Computed values

Q: What does r2SCAN give for BeGeP2 (I-42d)?
A: The valence-band Fröhlich constant is 0.129, the E_bind of the hole polaron is 6.4 meV, the hole-polaron mass m_pol is 0.38 m_0 and the mean polar LO phonon energy is 49 meV.